First-principles data

According to DFT (PBEsol), tetragonal lead titanium oxide (at 4 GPa) has a lowest optical phonon at the zone centre (negative if imaginary) of 65.96 cm⁻¹, a mean lattice thermal conductivity at 300 K of 4.419 W/(m K), a lattice thermal conductivity across the c axis at 300 K of 5.103 W/(m K), a lattice thermal conductivity along the c axis at 300 K of 3.050 W/(m K) and a mean lattice thermal conductivity at 300 K with a single isotope of each element of 4.431 W/(m K). Experimentally, PbTiO3 (P4mm) at ambient pressure has a thermal conductivity of 2 W/(m K) (single crystal).
At the EAM (force field) level, AgZr₂ [I4/mmm] (+1.5% biaxial strain parallel to (001), zero out-of-plane strain) (remark: doubtful: it relaxed to a cell whose proportions differ from the given one's by over 8%) shows a lowest optical phonon at the zone centre (negative if imaginary) of 135.6 cm⁻¹.
At the PET-OMat-S (machine-learned potential) level, sodium monoxide (Na₂O) [Pn3̄m] shows a lowest optical phonon at the zone centre (negative if imaginary) of -47.15 cm⁻¹.
According to PET-OMAD-S (machine-learned potential), alpha-molybdenum diboride [P6/mmm] (at 10 GPa) has a lowest optical phonon at the zone centre (negative if imaginary) of 342.9 cm⁻¹.